Computed values

Within r2SCAN+rVV10, TiAl(101) bonded to W-terminated W$_2$B(001) (remark: this method failed its lab check) is found to have a work of separation of 5.04 J/m², a work of adhesion (at most twice the metal's surface energy) of 4.09 J/m² and a contact angle of 0 degrees.